Formula, Space group, Case, Functional, Remark, Result
Ti3VRu2, P4/mmm, recoil-free γ-ray resonance absorption by ruthenium-99, r²SCAN, -, Ru Mössbauer isomer shift with respect to ruthenium metal 0.04 mm/s; e²qQ for Ru -0.18 mm/s; electric field gradient V_zz at Ru -2.29 ×10²¹ V/m²; ruthenium electric field gradient (EFG) asymmetry parameter 0.00
ordered Mg0.5Zn0.5SiP2, I-4, p-type conduction, r²SCAN+SOC, -, highest power factor normalised by the relaxation time at 300 K with a Seebeck coefficient of magnitude no less than 100 microvolts per K 18 ×10¹⁰ W/(m K² s)
AuSi2, I4/mmm, -, r²SCAN, -, formation energy per atom 0.59 eV per atom
Bi5Sb3, Cm, -, r²SCAN+rVV10, -, formation energy per atom 0.00 eV per atom
C13H9Cl2N5, P-1, -, r²SCAN+rVV10, -, energy above the convex hull 361 meV/atom; cohesive energy E_c 5.05 eV per atom; mass per unit volume 1.63 g/cm³
melt-quenched amorphous Zr0.75Ba0.25O1.43N0.214, -, -, r²SCAN+rVV10, a learned potential made the glass; this method failed its lab check; its conductivities tend to be low, Allen-Feldman thermal conductivity at 300 K 0.752 W/m-K; thermal diffusivity κ/(ρc) at 300 K 0.344 mm²/s
Sc(SeH)Se, Pmn21, -, r²SCAN+rVV10, -, avg. Bader charge (Sc) 1.81 e; avg. Bader charge (H) -0.04 e; avg. Bader charge (Se) -0.88 e
monoclinic caesium hydrogen sulfate, -, -, HSE, -, calculated lowest direct bandgap 7.34 eV; calculated band gap in the presence of spin-orbit coupling 7.34 eV
Au4Co3IrTe8, R-3m, -, PBEsol+DMFT, -, maximum long-time d-shell magnetic moment in the paramagnetic phase 0.151 μ_B; largest instantaneous d-electron local moment 1.317 μ_B; quasi-particle mass in units of the bare band mass 1.193
germanium(IV) selenide, Ibam, -, r²SCAN+rVV10 and r²SCAN, -, peak center of the strongest Raman line 221 1/cm; percent of the area under the Raman spectrum due to the strongest band 55; scattering efficiency of the strongest Raman line 6800 ×10⁻⁹ per cm per sr; total Raman scattering efficiency 12000 ×10⁻⁹ per cm per sr; mean ε_∞ 5.78
ReGaSi, P4/nmm, -, r²SCAN, -, isochoric specific heat capacity (298 K) 0.234 J g⁻¹ K⁻¹
LiTaPtCd, F-43m, -, PET-OMat-S (machine-learned potential), -, Voigt–Reuss–Hill shear modulus 58.96 GPa; Young's modulus (Voigt–Reuss–Hill average) 156.0 GPa; C11 187.8 GPa; C12 126.4 GPa; C44 91.08 GPa; Poisson's ratio (Voigt–Reuss–Hill average) 0.323
Fe2Al9Si4O24, C2/m, -, r²SCAN+U, -, per-atom electron population of the occupied O(2p) states 5.2; O 2p-band center vs. VBM (occupied states) -5.10 eV
MnBr2·4H2O, P21/c, -, r²SCAN+U+rVV10, -, total magnetic moment per atom 0.00 μ_B/atom
Hf2N2Se, P63/mmc, vacancy on the Hf sublattice (V_Hf), r²SCAN with HSE06 band edges, -, "no-phonon line energy for electron trapping by the defect in charge state -3 0.85 eV; reorganization energy for electron capture by the q = -3 defect 0.52 eV; average vibrational quantum for electron capture by a centre of charge -3 43 meV; Huang–Rhys factor S (lower bound, electron capture, q = -3) 12.2; classical CC-diagram barrier to nonradiative electron trapping by a defect of charge -3 0.05 eV"
MoCu, Pmma, -, DFT-LDA, -, electronic DOS in a window of about ±0.2 eV centered on the Fermi energy 0.745 states/eV per atom; mean Fermi speed 3.791 10⁵ m/s
Ga2Se2S, R3m, -, vdW-DF-cx, without LO-TO splitting, highest phonon wavenumber at q = 0 (without LO–TO splitting) 314 1/cm
GdCuAs2, P4/nmm, "(102) surface plane, CuAs-terminated, with Gd beneath", r²SCAN, -, surface energy 0.90 J/m^2
calcium difluoride, Fm-3m, complex formed by an O dopant on a F site and a vacancy on the Ca sublattice (O_F–V_Ca), r²SCAN, O_F–v_Ca can rearrange into a lower defect; the host may rearrange around O_F(+1); the host may rearrange around v_Ca(+1); a lower state of v_Ca(+1) may be missing, "binding energy E_b ((O_F-V_Ca)^{+2} from O_F^{+1} + V_Ca^{+1}, energy released on pairing) 2.56 eV"
Rb3H6TeO6Cl3, R-3c, "(02-21) surface plane, terminated by Rb (out of RbHO2), with H, O, HCl, RbCl, Cl (out of HCl) and RbHO2 beneath, from the bulk band edges", r²SCAN, -, surface ionization energy 6.95 eV
Sn4OSe3, Pmn21, -, r²SCAN+rVV10, -, calculated lowest direct bandgap 1.20 eV; calculated band gap in the presence of spin-orbit coupling 0.60 eV
MoRu2Ni, P4/mmm, -, r²SCAN, -, atomic volume 13.2 Å³ per atom
C12H16F4O4, P-1, -, r²SCAN+rVV10, -, per-atom electron population of the occupied F(2p) states 5.3; F 2p-band center vs. VBM (occupied states) -4.74 eV
ordered AgAlSe1.5S0.5, C2, Si dopant on an Al site (Si_Al), r²SCAN with HSE06 band edges, -, unpaired electron number in the q = +1 state 0.00; unpaired electron number in the q = 0 state 1; unpaired electron number in the q = -1 state 0.00